Computed values

When Hf4Ni3As8 (space group P-4m2) is calculated with PBE, the magnetic moment per formula unit is 0.00 μB. When V$_{2}$CoP (space group I$\bar{4}$) is calculated with PBE, the magnetic moment per formula unit is 0.00 μB. We ran r²SCAN on Ti$_{4}$SiN$_{2}$ (space group Cmcm) and found that its magnetic moment per formula unit is 0.00 μB. We ran r²SCAN on PdAg$_{3}$ (space group I4/mmm) and found that its magnetic moment per formula unit is 0.00 μB. We ran optB86b-vdW on K2MnH5 (space group P4/mmm) (remark: not the ground state) and found that its magnetic moment per formula unit is 0.00 μB. We ran r2SCAN+rVV10 on InPS$_{4}$ (space group I$\bar{4}$) and found that its magnetic moment per formula unit is 0.00 μB. We ran mTASK on β-USi$_{2}$ (remark: other calculations of this phase find no net moment) and found that its magnetic moment per formula unit is 2.59 μB. We ran r²SCAN on CuZnSnO4 (space group Imma) and found that its magnetic moment per formula unit is 0.00 μB. We ran r2SCANh on Cu$_{2}$BeSiTe$_{4}$ (space group I$\bar{4}$2m) and found that its magnetic moment per formula unit is 0.00 μB. When Ca3GaN3 (space group P63/m) is calculated with HSE06, the magnetic moment per formula unit is 0.00 μB. We ran HSE06 on La$_{5}$Ge$_{3}$ (space group P6$_{3}$/mcm) and found that its magnetic moment per formula unit is 0.00 μB. We ran PBE on CsTi$_{2}$S$_{4}$ (space group R$\bar{3}$m) and found that its magnetic moment per formula unit is 0.00 μB. We ran r2SCAN+rVV10 on In4As3Se (space group I-42m) and found that its magnetic moment per formula unit is 0.00 μB. When HfW$_{2}$O$_{8}$ (space group C2/m) is calculated with HSE06, the magnetic moment per formula unit is 0.00 μB. We ran r2SCAN+rVV10 on CsRb2YBr6 (space group C2/c) and found that its magnetic moment per formula unit is 0.00 μB. We ran r2SCAN+rVV10 on Sr4SbI5 (space group C2/m) and found that its magnetic moment per formula unit is 0.00 μB. We ran r2SCAN+rVV10 on HfIrAs (space group Pnma) and found that its magnetic moment per formula unit is 0.00 μB. When Mn$_{2}$Al$_{3}$Si$_{2}$ (space group Cm) is calculated with r²SCAN, the magnetic moment per formula unit is 0.00 μB. We ran r²SCAN on Pd$_{3}$Be$_{16}$Zn$_{5}$ (space group P$\bar{4}$3m) and found that its magnetic moment per formula unit is 0.00 μB. When half-Heusler ZrPdGe is calculated with r²SCAN, the magnetic moment per formula unit is 0.00 μB. We ran WC on CoAgAl (space group P3m1) (remark: another spin order may be lower) and found that its magnetic moment per formula unit is 1.05 μB. We ran HSE06 on Ba$_{3}$Lu$_{4}$O$_{9}$ (space group R3) and found that its magnetic moment per formula unit is 0.00 μB. When CdIn$_{2}$GeAs$_{4}$ (space group I$\bar{4}$) is calculated with r2SCAN+rVV10, the magnetic moment per formula unit is 0.00 μB. We ran r²SCAN on Co$_{7}$Ni$_{3}$ (space group Amm2) and found that its magnetic moment per formula unit is 15.05 μB.